Simulation summary

At the r²SCAN+rVV10 level, IrPtBi6 [C2/m] shows an electronic DOS at the Fermi energy of 0.57 per eV per atom. According to DFT-r2SCAN, the Ca-Sc-Al compound CaScAl [P63/mmc, no. 194] has an electronic DOS at the Fermi energy of 0.22 per eV per atom. According to DFT-r2SCAN, LaRh3BAs [Cmcm] has an electronic DOS at the Fermi energy of 0.38 per eV per atom. At the DFT-r2SCAN level, the Pd-Ag-Au compound Pd3Ag2Au3 [Immm, no. 71] shows an electronic DOS at the Fermi energy of 0.22 per eV per atom. According to r²SCAN+rVV10, Sb8Te9 [R-3m] has an electronic DOS at the Fermi energy of 0.011 per eV per atom. According to DFT-r2SCAN, barium strontium zinc silicide (Ba2Sr2Zn3Si5) [P-6m2, no. 187] has an electronic DOS at the Fermi energy of 0.29 per eV per atom. According to DFT-r2SCAN, the Ca-Pd-Sn compound Ca2Pd5Sn3 [Cmc21, no. 36] has an electronic DOS at the Fermi energy of 0.37 per eV per atom. According to DFT-r2SCAN, the Co-In compound CoIn2 [P4/mmm, no. 123] has an electronic DOS at the Fermi energy of 0.83 per eV per atom.